First-principles data

LaFe2Al9 [I4_1/amd]
functional: r²SCAN
elastic constant (C11): 187 GPa
elastic constant (C12): 45.3 GPa
elastic constant (C13): 41.3 GPa
elastic constant (C33): 157 GPa
elastic constant (C44): 52.2 GPa
elastic constant (C66): 69.8 GPa

C12H16I3KMnO15 [P1]
functional: r²SCAN+U+rVV10
elastic constant (C24): -4.2 GPa
elastic constant (C25): 3.6 GPa
elastic constant (C26): -3.6 GPa
elastic constant (C34): -5.4 GPa
elastic constant (C35): 6.6 GPa
elastic constant (C36): -2.6 GPa

Ba3MgSn2 [Ibam]
functional: r²SCAN
elastic constant (C11): 28.5 GPa
elastic constant (C12): 21.5 GPa
elastic constant (C13): 9.4 GPa
elastic constant (C22): 37.6 GPa
elastic constant (C23): 20.7 GPa
elastic constant (C33): 41.4 GPa

Y2Mg3Ag2 [C2/m]
functional: r²SCAN
elastic constant (C44): 42.8 GPa
elastic constant (C55): 19.7 GPa
elastic constant (C66): 36.1 GPa
elastic constant (C15): -1.6 GPa
elastic constant (C25): 0.1 GPa
elastic constant (C35): 6.2 GPa